Calculated properties

crystal  symmetry  system  functional  frequency of the lowest Γ-point optical mode (negative values denote imaginary frequencies) [1/cm]
rhombohedral ordered InP0.75Sb0.25  R3m  -  LDA  31.90
AlB2-type ZrB2  P6/mmm  +2.25% shear strain between [11-20] and [1-100]  HSE06  460.0